DFT results

| crystal | space group | system | functional | remark | result |
|---|---|---|---|---|---|
| Ba₂NF | #166 | - | r2SCAN | - | Fröhlich coupling constant α for electrons 2.80; polaron binding energy for electrons 122 meV; electron polaron mass 1.1 m0; dimensionless Fröhlich hole–phonon coupling constant 8.00; average ħω_LO 42 meV |
| bismuthyl nitrate | #54 | - | r2SCAN+rVV10 | - | average Bader charge of Bi 2.06 e; average Bader charge of N 0.92 e; average Bader charge of O -0.75 e |
| NaPb₂Cl₅ | #63 | - | r2SCAN+rVV10 | - | avg. Bader vol. (Na) 9.8 Å3; avg. Bader vol. (Pb) 24.7 Å3; avg. Bader vol. (Cl) 35.1 Å3 |
| LaFe2PN | Cmcm | (100) surface, 3.7 Å film | AM05 | doubtful: it includes the strain energy of another functional's geometry | E_surf 1.87 J m-2 |
| Rb3LaBi2S6 | C2/m | - | r2SCAN+rVV10 | - | magnitude of CQ(Bi) 10.6 MHz; max. NQR freq. (Bi) 1.76 MHz |
| zircon-type scandium arsenate | - | Cl on the O site (ClO) | r2SCAN with HSE06 band edges | - | spectral width of the emission at T = 300 K (h⁺ capture, initial q = -1) 0.71 eV |
| SrMg₃Ga | #11 | - | r2SCAN | - | V/N 26.3 Å³ per atom |
| BaYAgS₃ | #12 | - | r2SCAN+rVV10 shifted to the HSE06 gap | - | refractive index at 589 nm nearly parallel to a* 2.55; refractive index at 589 nm at 4° to the c axis 2.59; refractive index nb at 589 nm 2.63 |
| Sr6Sn2NF | Fm-3m | - | r2SCAN+rVV10 | - | energy above hull (E_hull) 0.0 meV per atom; E_coh 3.81 eV per atom; theoretical density 4.72 g/cm^3; ΔEf with SOC -1.384 eV per atom |
| Zn₂GaPN₄ | #82 | Li on the Zn site (LiZn), site 2c at 0 0.5 0.25 | r2SCAN with HSE06 band edges | further charges may be stable | PL band width W(300 K) for electron capture by the 0 state 0.55 eV |
| CuSc on top of a-Al₂O₃ | - | - | r2SCAN with HSE06 band edges | a learned potential made the glass; doubtful | φBp 4.966 eV |
| Pd₅Pt₃Zn₃ | #8 | - | r2SCAN | - | theoretical density 13.49 g/cm^3; average distance from each atom to its closest neighbor 2.688 Å; lattice parameter a 8.631 Å; b lattice parameter 3.862 Å; length of lattice vector c 10.12 Å; conventional unit-cell parameter β 106.5 deg |